With LDA, we obtain for cubic NaMoSe₃ in Pm-3m a unit cell volume of 118.3 Å³ and a number of formula units Z of 1.

With r2SCAN, we obtain for orthorhombic CaRh₅P₃ in Cmcm a volume of the unit cell of 563.0 Å³ and a number of atoms in the cell of 36.

Calculations on Ti2SnC MAX phase in P63/mmc with PBEsol yield a cell volume V (Z = 2) of 116.3 Å³.

With PBEsol, we obtain for hexagonal YRhP in P-62m a unit-cell volume (9 atoms) of 149.4 Å³.

Calculations on tetragonal Ti₄RhPd in P4/mmm with mBEEF yield a volume of the unit cell (Z = 1) of 92.75 Å³.

With rev-vdW-DF2, we obtain for triclinic PbSnTe₂ in P1 a unit cell volume of 525.7 Å³ and a number of formula units Z of 4.

Calculations on rhombohedral Sc₃Ti₄N₇ in R3 with r2SCAN yield a volume of the conventional unit cell (hexagonal axes, 42 atoms) of 428.0 Å³.

Calculations on monoclinic Ir₂Si₃ in P2₁/m with r2SCAN yield a conventional cell volume (10 atoms) of 145.3 Å³.

Calculations on triclinic Ti₂PdS₆ in P-1 with PET-OMAD-S+D3(BJ) (machine-learned potential) yield a cell volume of 150.8 Å³ and a number of formula units Z of 1.

With PET-OMat-S (machine-learned potential), we obtain for tetragonal ZrAlN₂ in I4₁/amd a volume of the conventional unit cell (16 atoms) of 169.7 Å³.

With PET-MAD-S 1.6 (machine-learned potential), we obtain for monoclinic PbGe₂Br₆ in C2/m a volume of the conventional unit cell of 843.2 Å³, a number of formula units Z of 2 and a volume per atom of 46.84 Å³.

Calculations on rhombohedral magnesium telluride (MgTe) in R3m with r2SCAN yield a unit-cell volume (hexagonal axes) of 607.1 Å³, a number of atoms in the cell of 18 and a volume per atom of 33.73 Å³.

With PBE+U, we obtain for tetragonal Sr₂CrSO₆ in I4/m a unit cell volume of 231.4 Å³, a number of formula units Z of 2 and a volume per atom of 11.57 Å³.

Calculations on La7Pd3 in P63mc with r2SCAN yield a unit-cell volume (Z = 2) of 616.0 Å³.

With r2SCAN, we obtain for SrMg2Ga2N4 in P4/m a unit cell volume (Z = 2) of 230.4 Å³.

With r2SCAN, we obtain for tetragonal NbCrMnAl₅ in I4mm a volume of the unit cell (Z = 2) of 235.5 Å³ and a volume per atom of 14.72 Å³.